Calculated properties

1. As4Ge2MgZn [I-4]: PBEsol unit-cell volume 375.9 Å³, number of formula units Z 2, volume per atom 23.49 Å³
2. intermetallic PdAu4Al [Amm2]: r2SCAN volume of the unit cell 197.9 Å³, number of formula units Z 2, volume per atom 16.49 Å³
3. intermetallic Zr3Ti [Imm2]: PBE unit cell volume 175.4 Å³, number of atoms in the cell 8, volume per atom 21.93 Å³
4. BaCuSb2Te4 [Cmcm]: r²SCAN+rVV10 unit cell volume 1007 Å³, number of atoms in the cell 32, volume per atom 31.47 Å³
5. Sb8Se3 [R-3m]: r2SCAN cell volume (hexagonal axes) 1001 Å³, number of formula units Z 3, volume per atom 30.34 Å³
6. calcium zinc arsenide CaZn5As4 [P-3m1]: LDA cell volume 184.4 Å³, number of atoms in the cell 10
7. thallium barium vanadium oxide Tl4BaV2O8 [I4_1/a]: r2SCAN cell volume V (60 atoms) 1141 Å³, volume per atom 19.02 Å³
8. cesium sodium manganese fluoride CsNa3Mn2F12 [P-4m2]: PBE+U conventional cell volume 281.0 Å³, number of formula units Z 1
9. zinc zirconium oxide Zn3ZrO5 [Pc]: r2SCAN volume of the conventional unit cell 835.9 Å³, number of formula units Z 8
10. LaZn [Pm-3m]: vdW-DF-C09 unit-cell volume 49.76 Å³, number of formula units Z 1
11. intermetallic V2Al3 [P4/m]: SevenNet-l3i5 (machine-learned potential) volume of the conventional unit cell 144.8 Å³, number of atoms in the cell 10
12. Ag2Br2ClCu [P3m1]: PET-OMAD-S (machine-learned potential) cell volume 121.9 Å³, number of atoms in the cell 6, volume per atom 20.32 Å³
13. Ta2WCN2 [Amm2]: rev-vdW-DF2 unit cell volume (12 atoms) 135.5 Å³
14. Ca3YAg4 [P4/mmm]: r2SCAN unit-cell volume (Z = 1) 198.0 Å³, volume per atom 24.75 Å³
15. Ge2MnSeTe2 [Immm]: r2SCAN (remark: not the ground state) unit-cell volume 295.2 Å³, number of formula units Z 2
16. CdFH [Fmmm]: r²SCAN+rVV10 unit cell volume (24 atoms) 331.0 Å³
17. lanthanum platinum bismuth antimonide La4Pt4Bi3Sb [P-43m]: r2SCAN unit-cell volume 330.5 Å³, number of atoms in the cell 12, volume per atom 27.54 Å³
18. intermetallic NiAgAl2 [Fm-3m]: r²SCAN+rVV10 cell volume 219.6 Å³, number of atoms in the cell 16
19. strontium zirconium nitride SrZrN2 [R-3m]: r2SCAN unit-cell volume (hexagonal axes) 175.0 Å³, number of formula units Z 3
20. TiWRu2 [Cmcm]: r2SCAN cell volume 233.8 Å³, number of atoms in the cell 16
21. Si: PBE volume of the conventional unit cell (8 atoms) 163.6 Å³, volume per atom 20.45 Å³
22. NiPtSbO6 [P42nm]: r²SCAN+U unit cell volume 196.2 Å³, number of formula units Z 2
23. intermetallic ErCo2In [Pmma]: r2SCAN unit cell volume (8 atoms) 141.7 Å³, volume per atom 17.71 Å³
24. intermetallic Ni2AuIn3 [Cmmm]: r2SCAN unit-cell volume (12 atoms) 224.4 Å³
25. uranium tin telluride USnTe [P4/nmm]: r²SCAN+rVV10 volume of the unit cell (6 atoms) 169.8 Å³, volume per atom 28.30 Å³
26. molybdenum oxide MoO3 [Cmcm]: r²SCAN+rVV10 cell volume V 195.4 Å³, number of atoms in the cell 16
27. CdZn3S3Se [R3m]: PBEsol cell volume (hexagonal axes) 417.7 Å³, number of atoms in the cell 24
28. intermetallic V4CoNi3Cu4 [P2/m]: r2SCAN volume of the unit cell (Z = 2) 277.7 Å³, volume per atom 11.57 Å³
29. As2Ga3In3N4 [P3m1]: PBEsol cell volume V 202.3 Å³, number of atoms in the cell 12
30. silver aluminum telluride AgAlTe2 [P-4m2]: LAK conventional cell volume (Z = 1) 129.8 Å³, volume per atom 32.45 Å³
31. hafnium titanium vanadium silicide HfTiV2Si4 [Pm]: MACE-MPA-0 (machine-learned potential) unit cell volume 115.5 Å³, number of atoms in the cell 8
32. natrotantite (Na2O11Ta4): optB88-vdW cell volume V (hexagonal axes, Z = 6) 1245 Å³